| Compound | Space group | Method | Result |
|---|---|---|---|
| Na2YbGeO4 | I-42m | HSE | theoretical lowest direct bandgap 1.19 eV; theoretical band gap in the presence of spin-orbit coupling 0.69 eV; theoretical smallest direct gap including spin–orbit coupling (SOC) 0.95 eV |
| InGeTe3 | P-31m | HSE | theoretical lowest direct bandgap 1.30 eV; theoretical band gap in the presence of spin-orbit coupling 0.77 eV |
| BiMgO2F | P4mm | GW (G0W0@r²SCAN) | theoretical lowest direct bandgap 4.60 eV; Z(VBM) 0.76; quasiparticle weight at the conduction band minimum 0.84; theoretical band gap in the presence of spin-orbit coupling 3.88 eV; theoretical smallest direct gap including spin–orbit coupling (SOC) 4.25 eV |
| RbHS3 | P2_1 | HSE | theoretical lowest direct bandgap 2.98 eV |